Q: What does PBEsol give for SrSn2Se3 (space group Immm, orthorhombic) ([010] axis strained uniaxially by -1.2%)?
A: The theoretical smallest direct gap is 0.580 eV.

Q: What does GW (G0W0@r2SCAN) give for ordered Ga0.5Al0.5P0.5As0.5 (space group Pmm2, orthorhombic)?
A: The theoretical smallest direct gap is 2.258 eV.

Task: estimate the LDA result for Sr4CdHgAs4 (space group Cm).
Answer: theoretical smallest direct gap 0.351 eV

Q: What does ωB97X give for InAl2N3 (space group I-4m2, tetragonal) (pressurized to 10 GPa)?
A: The theoretical smallest direct gap is 8.455 eV.

Q: What does HSE03 give for α-B (space group R-3m) (+1.6% uniaxial strain along [11-20])?
A: The theoretical smallest direct gap is 2.377 eV and the hole mass (harmonic mean over directions) is 0.278 m_e.
Measurements on B (amorphous) find a smallest direct gap of 2.08 eV (298 K, onset of direct absorption, tentative assignment, 0.37 um film, optical absorption). Measurements on unstrained B (β-rhombohedral, R-3m) find a hole mass of 1.8 m_e.

Q: What does PBEsol give for InGa3P4 (space group Amm2) (on the lattice of InGa3As4)?
A: The theoretical smallest direct gap is 0.365 eV.

Q: What does HSE06 give for ordered K0.5Na0.5PbBr3 (space group R3, rhombohedral) ([1-100] axis strained uniaxially by +2.4%)?
A: The theoretical smallest direct gap is 3.559 eV.

Q: What does HSE06 give for chalcopyrite AgGaS2 (space group I-42d) (+0.8% biaxial strain in the (110) plane)?
A: The theoretical smallest direct gap is 2.243 eV, the hole mass (harmonic mean over directions) is 0.567 m_e, the energy relative to the unstrained cell is 0.823 meV/atom and the mean in-plane stress, positive in tension is 0.845 GPa.
In experiments on unstrained AgGaS2 (I-42d), the band gap is 2.64 eV (300 K, direct, absorption).

Q: What does PBE0@PBE give for Hg3Mg5S7Se (space group P3m1) (+2% biaxial strain in the (0001) plane)?
A: The theoretical smallest direct gap is 2.162 eV.

Task: estimate the HSE06 result for RbLiGeF6 (space group P312, trigonal) (+1.2% shear deformation between [0001] and [1-100]).
Answer: theoretical smallest direct gap 8.760 eV

Task: estimate the vdW-DF result for ordered Sc0.25Al0.75N (space group R3m, rhombohedral).
Answer: theoretical smallest direct gap 3.310 eV

Task: estimate the RS-DDH result for Pb3SnO6 (space group R-3, rhombohedral) ([11-20] axis strained uniaxially by +2%).
Answer: theoretical smallest direct gap 2.485 eV

Q: What does TASK give for InGa4As4Bi (space group Imm2, orthorhombic) (remark: doubtful: the gap is so narrow that the bands may be crossed or inverted)?
A: The theoretical smallest direct gap is 0.134 eV.

Task: estimate the LDA result for SbN9 (space group R-3, rhombohedral) (pressurized to 2 GPa).
Answer: theoretical smallest direct gap 2.518 eV

Task: estimate the HSE06 result for Cd5ZnSeS3Te2 (space group Cm, monoclinic) (biaxial ε∥ = -1%, (010) plane).
Answer: theoretical smallest direct gap 1.458 eV, energy relative to the unstrained cell 1.376 meV/atom and mean in-plane stress, positive in tension -0.782 GPa

Task: estimate the GW (G0W0@PBEsol) result for PbZn4Te2Se3 (space group Cm, monoclinic) (at the lattice parameters of PbCd4Te2Se3).
Answer: theoretical smallest direct gap 1.989 eV

Q: What does HSE06 give for thorium nitride bromide (space group P4/nmm, tetragonal) (remark: doubtful: it relaxed to a cell whose proportions differ from the given one's by over 8%)?
A: The theoretical smallest direct gap is 4.226 eV.

Task: estimate the SG4 result for aluminum phosphide (space group P4_2/mnm, tetragonal) (biaxial ε∥ = +1.5%, (100) plane).
Answer: theoretical smallest direct gap 1.370 eV
In the lab, unstrained AlP (zincblende, F-43m) shows a smallest direct gap of 3.63 eV (4 K, optical).

Task: estimate the HSE06 result for Nb3SbO8F4 (space group Pmm2, orthorhombic).
Answer: theoretical smallest direct gap 3.544 eV

Task: estimate the r2SCAN+D3(BJ) result for chalcopyrite CuBSe2 (space group I-42d, tetragonal) ((001) biaxial strain, ε∥ = +1.5%, ε⊥ = 0).
Answer: theoretical smallest direct gap 1.673 eV

Q: What does HSE06 give for AgPS (space group Pnma, orthorhombic) (pressurized to 3 GPa)?
A: The theoretical smallest direct gap is 1.062 eV.

Task: estimate the BLYP result for InGa3Al3As7 (space group R3m) (-0.75% biaxial strain in the (0001) plane).
Answer: theoretical smallest direct gap 0.431 eV

Q: What does HISS give for C20H16Br2 (space group P-1)?
A: The theoretical smallest direct gap is 4.648 eV and the hole mass (harmonic mean over directions) is 5.791 m_e.

Task: estimate the PBEsol result for ordered Rb0.5Li0.5Br(100) surface (space group Immm, orthorhombic) (4.3 Å thick film).
Answer: theoretical smallest direct gap 4.440 eV